r2SCAN+rVV10 run on C4H12Cl4N2Pt (Cmce) finished: mean Bader atomic volume of nitrogen = 10.4 Å3, mean Bader atomic volume of hydrogen = 5.1 Å3, mean Bader atomic volume of platinum = 21.9 Å3, mean Bader atomic volume of carbon = 7.8 Å3, mean Bader atomic volume of chlorine = 30.4 Å3
r2SCAN run on Y₅Rh₂In₄ (Pbam) finished: mean Bader atomic volume of yttrium = 17.0 Å3, mean Bader atomic volume of rhodium = 26.3 Å3, mean Bader atomic volume of indium = 31.7 Å3
r2SCAN+U run on V3O7 (C2/c) finished: mean Bader atomic volume of vanadium = 7.0 Å3, mean Bader atomic volume of oxygen = 14.4 Å3
r2SCAN run on chalcopyrite NaPN₂ (I4̄2d) finished: mean Bader atomic volume of sodium = 7.9 Å3, mean Bader atomic volume of phosphorus = 3.5 Å3, mean Bader atomic volume of nitrogen = 15.8 Å3
r2SCAN run on Ca₃Pd₂Ga₇ (R3̄m) finished: mean Bader atomic volume of calcium = 14.3 Å3, mean Bader atomic volume of palladium = 20.6 Å3, mean Bader atomic volume of gallium = 20.6 Å3
r2SCAN run on CaRuP (P4/nmm) finished: mean Bader atomic volume of calcium = 14.8 Å3, mean Bader atomic volume of ruthenium = 16.8 Å3, mean Bader atomic volume of phosphorus = 23.8 Å3
r2SCAN+rVV10 run on Cu₂InAlTe₄ (I4̄2m) finished: mean Bader atomic volume of copper = 17.0 Å3, mean Bader atomic volume of indium = 24.2 Å3, mean Bader atomic volume of aluminum = 8.8 Å3, mean Bader atomic volume of tellurium = 40.0 Å3
r2SCAN run on Sc₂Co₃Cu (R3̄m) finished: mean Bader atomic volume of scandium = 11.0 Å3, mean Bader atomic volume of cobalt = 15.6 Å3, mean Bader atomic volume of copper = 15.6 Å3